Calculated properties

According to DFT (r2SCAN), CsLi2(OH)3 in P21/m has an elastic constant (C44) of 19.9 GPa, an elastic constant (C55) of 10.0 GPa, an elastic constant (C66) of 15.5 GPa, an elastic constant (C15) of 1.4 GPa, an elastic constant (C25) of -1.7 GPa and an elastic constant (C35) of 8.1 GPa.
At the DFT (PBEsol) level, zinc-blende GaSb in F-43m (+1.2% biaxial strain in the (111) plane) shows an energy relative to the unstrained cell of 2.115 meV/atom and a mean in-plane stress, positive in tension of 1.298 GPa.
At the r2SCAN+rVV10 level, tetragonal Pd4Se(001) on a cubic NaI(100) substrate shows a shortest distance across of 2.66 Å and an interface dipole of 1.14 eV.
According to DFT (r2SCAN), ZrPdSi in Pnma has a volume of 16.4 Å³/atom.